Computed values

Calculations on interstitial O in PKU-5 (Al4B6O15) (in the growth that favours it most) with r2SCAN with HSE06 band edges yield a defect formation energy at the valence band maximum (q = +1) of 2.28 eV, a defect formation energy at the valence band maximum (q = 0) of 2.70 eV, a defect formation energy at the valence band maximum (q = -1) of 5.26 eV and a defect formation energy at the valence band maximum (q = -2) of 8.79 eV.